First-principles data

AuTe2S (P-1, no. 2)
functional: r2SCAN+rVV10
energy above the convex hull: 121 meV per atom
atomisation energy per atom: 2.94 eV/atom
DOS(EF): 0.32 per eV per atom
unrenormalized Sommerfeld coefficient γ0: 3.04 mJ/(mol K²)
density: 7.53 g cm⁻³
formation energy per atom including spin-orbit coupling: 0.043 eV/atom

ScNi2Sb (P63/mmc)
functional: r2SCAN
energy above the convex hull: 140 meV per atom
atomisation energy per atom: 4.57 eV/atom
DOS(EF): 0.74 per eV per atom
unrenormalized Sommerfeld coefficient γ0: 6.96 mJ/(mol K²)
density: 7.52 g cm⁻³
formation energy per atom including spin-orbit coupling: -0.597 eV/atom